Within r²SCAN+rVV10, Ba<sub>8</sub>PdGa<sub>2</sub> [C2/m] is found to have a states at the Fermi level per eV per atom of its element (Ba 5d) of 0.54, a states at the Fermi level per eV per atom of its element (Pd 4d) of 0.027, a states at the Fermi level per eV per atom of its element (Ga 4s) of 0.026 and a states at the Fermi level per eV per atom of its element (Ga 4p) of 0.64.

Within DFT (r2SCAN), Ce<sub>2</sub>PdGa<sub>7</sub> [P4mm] is found to have a density of 7.35 g/cm³, an energy above competing phases of -1 meV/atom, a cohesive energy of 3.85 eV/atom and a states at Fermi level of 0.30 per eV per atom.